{"compound": "YBiO₄", "space_group": "P2/c", "method": "r2SCAN meta-GGA", "total magnetic moment [μB/formula unit]": 0.00}
{"compound": "L12 TiCo3", "space_group": "Pm-3m", "method": "DFT-LDA", "magnetic moment [μB/formula unit]": 0.00}
{"compound": "FeCo₅Al₄", "space_group": "P4/mmm", "method": "mBEEF", "magnetic moment [μB/formula unit]": 5.65}
{"compound": "NbMo₇", "space_group": "Fm3̄m", "method": "r2SCAN meta-GGA", "total magnetic moment [μB per formula unit]": 0.00}
{"compound": "CsIO₂", "space_group": "Amm2", "method": "r2SCAN+rVV10", "net magnetic moment [μB/formula unit]": 0.00}
{"compound": "Sc₈InSe₆S₆", "space_group": "Pm", "method": "r2SCAN meta-GGA", "magnetic moment per formula unit [μB]": 0.00}
{"compound": "VMoS₃Se", "space_group": "P3m1", "method": "DFT-LDA", "magnetic moment [μB/formula unit]": 0.59}
{"compound": "Na₂CePuBr₈", "space_group": "P2/m", "method": "r2SCAN+U", "net magnetic moment [μB/formula unit]": 6.0}
{"compound": "La2CoTiO6", "space_group": "Fm-3m", "method": "HSE06 hybrid DFT", "remark": "another spin order may be lower", "net magnetic moment per formula unit [μB]": 1.0}
{"compound": "PrZr₃F₁₅", "space_group": "R3m", "method": "GGA-PBE", "remark": "4f moments left out", "magnetic moment [μB/formula unit]": 0.00}
{"compound": "TiMnTe8", "space_group": "P422", "method": "HSE06 hybrid DFT", "remark": "doubtful: it relaxed to a cell whose proportions differ from the given one's by over 8%; another spin order may be lower", "net moment [μB/formula unit]": 4.10}
{"compound": "CdBeGeSe₄", "space_group": "I4̄", "method": "r2SCAN+rVV10", "net magnetic moment [μB/formula unit]": 0.00}
{"compound": "La₃Th₂Ti₂N₈", "space_group": "C2/m", "method": "r2SCAN meta-GGA", "total magnetic moment [μB/formula unit]": 0.00}
{"compound": "Zr₅Al₄", "space_group": "P6₃/mcm", "method": "r2SCAN meta-GGA", "total spin moment [μB/formula unit]": 0.00}
{"compound": "HfGeTe3", "space_group": "C2/m", "method": "r2SCAN+rVV10", "magnetic moment per formula unit [μB]": 0.00}
{"compound": "Fe₂AsCl", "space_group": "R3m", "method": "GGA-PBEsol", "remark": "another spin order may be lower", "total spin moment [μB/formula unit]": 3.93}
{"compound": "Nd₂NCl₂F", "space_group": "Ibam", "method": "r2SCAN meta-GGA", "remark": "4f moments left out", "magnetic moment per formula unit [μB]": 0.00}
{"compound": "Fe₃Ni₂", "space_group": "R3̄m", "method": "r2SCAN meta-GGA", "total magnetic moment [μB per formula unit]": 9.96}
{"compound": "TiPt₂Al₄", "space_group": "R3̄m", "method": "vdW-DF-C09", "net moment per formula unit [μB]": 0.43}
{"compound": "HfZrCu", "space_group": "I4mm", "method": "r2SCAN meta-GGA", "total magnetic moment [μB/formula unit]": 0.00}
{"compound": "NbFe₄", "space_group": "I4/mmm", "method": "TM", "remark": "another spin order may be lower", "net moment [μB per formula unit]": 8.12}
{"compound": "Rb2Sb4S7", "space_group": "P21/c", "method": "HSEsol", "total spin moment per formula unit [μB]": 0.00}
{"compound": "SmMgSn", "space_group": "P4/nmm", "method": "r2SCAN meta-GGA", "remark": "4f moments left out", "total spin moment [μB per formula unit]": 0.77}
{"compound": "NiTi₃S₆", "space_group": "R3̄", "method": "r2SCAN meta-GGA", "magnetic moment [μB per formula unit]": 0.28}